Calculated properties

DFT-r2SCAN run on AlPd2Cu in Fm-3m finished: density of states within about 0.2 eV of the Fermi energy = 0.398 states/eV per atom, average Fermi velocity = 7.669 10⁵ m/s
r2SCAN+rVV10 run on Y2Ge5(100) in Pmmn, orthorhombic, film thickness 3.9 Å finished: density of states within about 0.2 eV of the Fermi energy = 0.269 states/eV per atom
MGGAC run on Y2Ni2GeSi in P-6m2, on the lattice of La2Ni2GeSi finished: density of states within about 0.2 eV of the Fermi energy = 0.818 states/eV per atom
v2-sregTM run on Au4CuIn4 in I-42m finished: density of states within about 0.2 eV of the Fermi energy = 0.321 states/eV per atom